Calculated properties

AlSb2O6 (P321) by DFT-r2SCAN → CIELAB lightness 40, colour parameter a* -13, CIE b* -1, C* 13
hexagonal Pd6YP4 (#187) by DFT-r2SCAN → CIELAB lightness 72, colour parameter a* 3, CIE b* 7, C* 8
orthorhombic RhNiCoNb (#47) by DFT-r2SCAN → CIELAB lightness 85, colour parameter a* 0.00, CIE b* -1, C* 1
monoclinic Mo2S3 (#11) by DFT-r2SCAN → CIELAB lightness 70, colour parameter a* 0.00, CIE b* -2, C* 2
tetragonal Rh2RuFe (#139) by DFT-r2SCAN → CIELAB lightness 90, colour parameter a* 0.00, CIE b* 2, C* 2
orthorhombic Ge4Te2SeS (#42) by r²SCAN+rVV10 → CIELAB lightness 84, colour parameter a* 1, CIE b* 0.00, C* 1
orthorhombic SnInAgY (#47) by DFT-r2SCAN → CIELAB lightness 85, colour parameter a* -1, CIE b* 4, C* 4
rhombohedral MgLa2N (#160) by r²SCAN+rVV10 → CIELAB lightness 78, colour parameter a* -2, CIE b* 15, C* 15
CaMg11Rh (C2/m) by DFT-r2SCAN → CIELAB lightness 88, colour parameter a* 1, CIE b* 0.00, C* 1
hexagonal GaPdLa (#189) by DFT-r2SCAN → CIELAB lightness 79, colour parameter a* -4, CIE b* 7, C* 8
orthorhombic ordered SrGe0.25Si0.75 (#25) by DFT-r2SCAN → CIELAB lightness 69, colour parameter a* -6, CIE b* 0.00, C* 6
cubic ZnAuLaSr (#216) by DFT-r2SCAN → CIELAB lightness 84, colour parameter a* -6, CIE b* 12, C* 13